BeCdTe2 (No. 31) by r²SCAN+rVV10 and r²SCAN → electron Frohlich coupling 0.547, electron polaron binding 15 meV, electron polaron mass 0.42 m_e, hole Frohlich coupling 0.738, hole polaron binding 20 meV, mean longitudinal polar phonon 27 meV
Pr3Si2 (No. 127) by r²SCAN → interband ε2 (0.5 eV) 44, interband ε2 (0.75 eV) 40, interband ε2 (1 eV) 36, interband ε2 (1.25 eV) 27, interband ε2 (1.5 eV) 19, interband ε2 (2 eV) 15
ZnCdMg4O6 (No. 12), neutral Cd antisite on the Zn site, cell size N_atoms = 48 by GGA-PBEsol → calculated widest gap near the Fermi level 2.440 eV, calculated gap between filled and empty levels 2.440 eV
Pd2Hf3N (No. 65) by r²SCAN → colour CIELAB (L*) 78, colour CIELAB (a*) 1, colour CIELAB (b*) 3, colour CIELAB (C*) 3
Cd2TeS (No. 115) by r²SCAN with spin–orbit coupling (remark: The undoped crystal's own electrons and holes change the coefficient by 10 μV/K or more up to 10¹⁸ per cm³ at 900 K, and the second set's often at heavier doping and lower temperature too. Those values hang on the gap, and on giving electrons and holes the same relaxation time. r2SCAN usually makes a gap too narrow. HSE06 gives these bands a gap of 1.15 eV) → undoped conductivity over relaxation time (600 K) 0.0015 ×10¹⁸ per Ω m s, undoped conductivity over relaxation time (900 K) 0.037 ×10¹⁸ per Ω m s
LaBa2N2Br (No. 164) by r²SCAN+rVV10 → net moment 0.0 μB per atom
CrFeSr2AsO3 (No. 129) by r²SCAN → mean electron mass 1.90 electron masses
MnY4OSe6 (No. 186) by r²SCAN and PBEsol+U → electronic permittivity 9.14, ionic permittivity 14.9, refractive index 3.02, birefringence 0.038, reflectance below the gap 0.253, electronic polarisability 45.7 Å³ per formula unit
GaGeTe on In2Se3-oct by HSE06 with r²SCAN's spin-orbit shift (remark: unreliable, as it has next to no gap) → calculated lower sheet's gap 1.50 eV, calculated upper sheet's gap 1.58 eV
SrP6 (No. 221) by WC → volume 26 Å³ per atom
CrGaF5 (No. 15) by r²SCAN+U → net moment 0.0 μB per atom
Ca4Ru2O9 (P21/c), (10-1) surface, ending in 3 O over CaRu2, from the bulk band edges by HSE → surface ionization energy 6.0 eV
ScYSe2 (No. 164), (11-20) slab, thickness t = 9.5 Å by HISS → calculated band gap 0.0 eV
Fe2WO6 (Pbcn) by r²SCAN+U → sizes of spin moments (with spin-orbit coupling, Fe) 3.94 μB
monoclinic SiP2O7 (P21/c) by r²SCAN → mean Bader charge (Si) 3.40 e, mean Bader charge (P) 3.94 e, mean Bader charge (O) -1.61 e
NbTaCSe2, ultrathin sheet, parallel bilayer, Se-on-Nb stacking by r²SCAN+D3(BJ) → lattice constant a 3.320 Å, mean distance to the nearest neighbour 2.386 Å, height between the outermost atoms 14.90 Å, spacing of the two layers' centres 9.032 Å
Fe2LaSiN (No. 63) by r²SCAN → electrons per atom (filled shells, La 5d) 2.0, band centre from the Fermi level (filled shells, La 5d) -3.10 eV, electrons per atom (filled shells, La 4f) 0.2, band centre from the Fermi level (filled shells, La 4f) -2.22 eV, electrons per atom (filled shells, Fe 3d) 6.6, band centre from the Fermi level (filled shells, Fe 3d) -2.97 eV
β-potassium chromate by r²SCAN → energy above hull 0.0 meV/atom, cohesive energy 4.51 eV/atom, density 2.79 g/cm³ [lab value: density 2.736 g/cm³ (tarapacaite, from unit cell, X-ray)]
Pnma Ca3SiO(110)/P2_1/c Ag2SiS3(10-1) by r²SCAN+rVV10 → work of separation 1.90 J/m², shortest distance across 2.42 Å, interface dipole -1.09 eV
Pd4Zr3Sb4 (No. 6) by r²SCAN → volume 21 Å³ per atom
F-43m InP(100) on Pca21 PtGeSe(010) by r²SCAN+rVV10 → work of separation 1.30 J/m², shortest distance across 2.34 Å, interface dipole 0.285 eV
MnMgTeO6 (No. 149), evaluated at temperature T = 600 K by r²SCAN+U → median speed (heat carriers along the best direction) 3.0 km/s, median lifetime (heat carriers along the best direction) 4.5 ps
Zn23SiS24 (No. 8), (010) slab by r²SCAN → surface ionization energy 4.6 eV
Mn3K4Cl10 (No. 139) by r²SCAN+U+rVV10 → electron density of states mass 2.6 m_e, effective density of conduction states at 300 K 1e+20 per cm³, distance to the next conduction band of its spin 0.01 eV, hole mass 5.7 m_e, hole density of states mass 4.6 m_e, effective density of valence states at 300 K 2.5e+20 per cm³
La6Al2O (Fm-3m) by r²SCAN (remark: without LO-TO splitting) → top optical phonon 274 cm⁻¹
CuMn3Ti4 (No. 47) by r²SCAN with spin–orbit coupling → magnetic anisotropy constant 0.062 MJ/m³, magnetic anisotropy energy 0.015 meV per magnetic atom, magnetic hardness parameter 0.88, bound on the energy product 20 kJ/m³, spin magnetisation 0.32 T
SrBa3Ge2 (No. 72), hole transport by r²SCAN with spin–orbit coupling (remark: The undoped crystal's own electrons and holes change the coefficient by 10 μV/K or more up to 10¹⁹ per cm³ at 300 K, up to 10¹⁹ at 600 K and up to 10²⁰ at 900 K, and the second set's often at heavier doping and lower temperature too. Those values, of which some even have their sign reversed, hang on the gap, and on giving electrons and holes the same relaxation time. r2SCAN usually makes a gap too narrow. HSE06 gives these bands a gap of 0.24 eV) → Seebeck coefficient at 300 K (doping 1e+18 per cm³) 54 μV/K, Seebeck coefficient at 300 K (doping 1e+19 per cm³) 227 μV/K, Seebeck coefficient at 300 K (doping 1e+20 per cm³) 109 μV/K, Seebeck coefficient at 300 K (doping 1e+21 per cm³) 25 μV/K
fcc argon, pressure: 1.5 GPa by DSH → calculated band gap 14.4 eV [lab value: Ar (fcc, Fm-3m) at ambient pressure: band gap 14.19 eV]
PaIBr2 (No. 44) by r²SCAN+rVV10 → electron mass (along a) 0.67 m_e, electron mass (along c) 3.5 m_e, electron mass (along b) 30 m_e
Cu2Mg2SbAs (No. 6) by r²SCAN → energy of formation -0.3 eV per atom
GaIn3Sc6 (No. 11) by r²SCAN → nearest neighbours (Sc–Ga) 2.77 Å, nearest neighbours (Sc–In) 2.93 Å, nearest neighbours (Sc–Sc) 3.13 Å
Ga3Se2S (No. 156), under biaxial strain of +1.5% in the (0001) plane, other dimensions fixed by r²SCAN+D3(BJ) → calculated band gap 1.1 eV